First-principles data

At the DFT (r2SCAN) level, Zr5WZn2 in I4/mmm, No. 139 ((110) in-plane biaxial strain of -1%) shows a strain normal to the (110) plane of 1.838 %.